{"compound": "Cu3Sn with Au on 15 of 30 Cu sites and In on 5 of 10 Sn sites", "method": "r2SCAN", "excess volume relative to the pure elements [%]": -6.42, "formation enthalpy [eV/atom]": -0.0673, "energy relative to competing phases [eV/atom]": 0.065}